tetragonal BaMg2PdGa in P4/mmm by DFT-r2SCAN => colour CIELAB (L*) 77, colour CIELAB (a*) -3, colour CIELAB (b*) -4, colour CIELAB (C*) 5
orthorhombic Ba2Ni3Ga5 in Ibam by DFT-r2SCAN => colour CIELAB (L*) 76, colour CIELAB (a*) 2, colour CIELAB (b*) 5, colour CIELAB (C*) 5
orthorhombic Hf3InC in Cmcm by DFT-r2SCAN => colour CIELAB (L*) 74, colour CIELAB (a*) 0.00, colour CIELAB (b*) 3, colour CIELAB (C*) 3
YMnAl2 in Cmcm by DFT-r2SCAN => colour CIELAB (L*) 79, colour CIELAB (a*) 0.00, colour CIELAB (b*) 3, colour CIELAB (C*) 3
BaZn9Al4 in I4/mcm by DFT-r2SCAN => colour CIELAB (L*) 87, colour CIELAB (a*) 1, colour CIELAB (b*) -2, colour CIELAB (C*) 3
hexagonal Ta4ZnAlC2 in P-6m2 by DFT-r2SCAN => colour CIELAB (L*) 73, colour CIELAB (a*) 5, colour CIELAB (b*) 3, colour CIELAB (C*) 6
rhombohedral Ca4IrO6 in R-3c by DFT-r2SCAN => colour CIELAB (L*) 48, colour CIELAB (a*) -4, colour CIELAB (b*) 4, colour CIELAB (C*) 6
Ca2Au5Zn5 in Pmmm by DFT-r2SCAN => colour CIELAB (L*) 88, colour CIELAB (a*) 0.00, colour CIELAB (b*) 9, colour CIELAB (C*) 9
Li6Sb2S7 in C2/m by DFT-r2SCAN => colour CIELAB (L*) 55, colour CIELAB (a*) 1, colour CIELAB (b*) -5, colour CIELAB (C*) 5
tetragonal BaAg2GaGe in P4/nmm by DFT-r2SCAN => colour CIELAB (L*) 82, colour CIELAB (a*) -5, colour CIELAB (b*) 25, colour CIELAB (C*) 26
tetragonal Ba2Ag4SnBi3 in P-4m2 by r2SCAN+rVV10 => colour CIELAB (L*) 71, colour CIELAB (a*) -2, colour CIELAB (b*) -3, colour CIELAB (C*) 3
Sr2MgRh2 in P4/mbm by DFT-r2SCAN => colour CIELAB (L*) 76, colour CIELAB (a*) 3, colour CIELAB (b*) -1, colour CIELAB (C*) 3
hexagonal HoPdTl in P-62m by DFT-r2SCAN => colour CIELAB (L*) 78, colour CIELAB (a*) -4, colour CIELAB (b*) 7, colour CIELAB (C*) 8
monoclinic Ti4PtIn in C2/m by DFT-r2SCAN => colour CIELAB (L*) 79, colour CIELAB (a*) 0.00, colour CIELAB (b*) 4, colour CIELAB (C*) 4
hexagonal GaZr3N2 in P6_3/mmc by DFT-r2SCAN => colour CIELAB (L*) 83, colour CIELAB (a*) -2, colour CIELAB (b*) 3, colour CIELAB (C*) 3
IrPtSn2 in P-3m1 by DFT-r2SCAN => colour CIELAB (L*) 79, colour CIELAB (a*) 0.00, colour CIELAB (b*) 8, colour CIELAB (C*) 8
cubic BaCu4F12 in Im-3m by DFT-r2SCAN => colour CIELAB (L*) 61, colour CIELAB (a*) -12, colour CIELAB (b*) 5, colour CIELAB (C*) 13
orthorhombic Zr3GeP in Cmcm by DFT-r2SCAN => colour CIELAB (L*) 74, colour CIELAB (a*) 3, colour CIELAB (b*) 3, colour CIELAB (C*) 4
NbRhPt in Cmcm by DFT-r2SCAN => colour CIELAB (L*) 80, colour CIELAB (a*) 1, colour CIELAB (b*) 2, colour CIELAB (C*) 3
Ba3AgGa2 in Cmmm by DFT-r2SCAN => colour CIELAB (L*) 80, colour CIELAB (a*) 2, colour CIELAB (b*) 3, colour CIELAB (C*) 4
tetragonal LaY2Ni in P4/mmm by DFT-r2SCAN => colour CIELAB (L*) 82, colour CIELAB (a*) -3, colour CIELAB (b*) 5, colour CIELAB (C*) 6
trigonal EuMn2O8 in P-3m1 by r2SCAN+rVV10 => colour CIELAB (L*) 59, colour CIELAB (a*) -3, colour CIELAB (b*) -6, colour CIELAB (C*) 7
Mg2PdPt9 in P4/mmm by DFT-r2SCAN => colour CIELAB (L*) 87, colour CIELAB (a*) -2, colour CIELAB (b*) 6, colour CIELAB (C*) 6
tetragonal LaPdAgSi2 in I-4m2 by DFT-r2SCAN => colour CIELAB (L*) 72, colour CIELAB (a*) 1, colour CIELAB (b*) 0.00, colour CIELAB (C*) 1